DFT results

[DFT (PBEsol)] Ti2InC MAX phase: density of states within about 0.2 eV of the Fermi level = 0.305 states/eV per atom